With r²SCAN, we obtain for MnCu₄In (F4̄3m, No. 216) (under uniaxial strain of +3% in the [110] direction) a minimum optical phonon frequency ω_min at the Γ point (imaginary modes negative) of 81.68 cm⁻¹.

Calculations on Li₂RhGa (F4̄3m, No. 216) (biaxial ε∥ = -2.4%, (001) plane) with PBEsol yield a minimum optical phonon frequency ω_min at the Γ point (imaginary modes negative) of 182.6 cm⁻¹.

With rVV10, we obtain for CaMgBiBr (R3̄m, No. 166) a minimum optical phonon frequency ω_min at the Γ point (imaginary modes negative) of 42.98 cm⁻¹.

Calculations on TaNi₆Ga (P4/mmm, No. 123) with r²SCAN yield a minimum optical phonon frequency ω_min at the Γ point (imaginary modes negative) of 134.1 cm⁻¹.

Calculations on Hf₂TiSe₆ (R3̄, No. 148) (biaxial ε∥ = +3%, (0001) plane) with rVV10 yield a minimum optical phonon frequency ω_min at the Γ point (imaginary modes negative) of 29.12 cm⁻¹.

With PBEsol, we obtain for stannite-type Cu₂ZnSnS₄ a minimum optical phonon frequency ω_min at the Γ point (imaginary modes negative) of 73.22 cm⁻¹.

Calculations on YCuAl (C2/m, No. 12) with MACE-MPA-0 (machine-learned potential) yield a minimum optical phonon frequency ω_min at the Γ point (imaginary modes negative) of 94.29 cm⁻¹.

With MACE-MPA-0 (machine-learned potential), we obtain for Ti3Cu4 (I4/mmm) (+1% uniaxial strain along [001]) a minimum optical phonon frequency ω_min at the Γ point (imaginary modes negative) of 106.0 cm⁻¹.

With PBEsol, we obtain for MgCdHg₂S₄ (I4̄2m, No. 121) a minimum optical phonon frequency ω_min at the Γ point (imaginary modes negative) of 28.54 cm⁻¹.

With PET-OMAD-S (machine-learned potential), we obtain for Ga₃AlAsSb₃ (P3m1, No. 156) (under uniaxial strain of -1% in the [112̄0] direction) a minimum optical phonon frequency ω_min at the Γ point (imaginary modes negative) of 36.95 cm⁻¹.

Calculations on ZrAu₂ (I4/mmm, No. 139) (using the NbAu₂ cell parameters) with MACE-MPA-0 (machine-learned potential) yield a minimum optical phonon frequency ω_min at the Γ point (imaginary modes negative) of 72.33 cm⁻¹.

With HSE06, we obtain for MgSbSe₂Br (C2/m, No. 12) a minimum optical phonon frequency ω_min at the Γ point (imaginary modes negative) of 45.97 cm⁻¹.